DFT results

Task: estimate the r²SCAN+U+rVV10 result for Cl6 Hg1 Mn1 Tl2 (C2/m, No. 12).
Answer: mean net atomic charge of Tl from Bader analysis 0.78 e, mean net atomic charge of Hg from Bader analysis 0.97 e, mean net atomic charge of Mn from Bader analysis 1.47 e and mean net atomic charge of Cl from Bader analysis -0.67 e

Task: estimate the r²SCAN+rVV10 result for As1 Ge1 Te2 (Pmmm, No. 47).
Answer: mean net atomic charge of Ge from Bader analysis 0.37 e, mean net atomic charge of As from Bader analysis -0.05 e and mean net atomic charge of Te from Bader analysis -0.16 e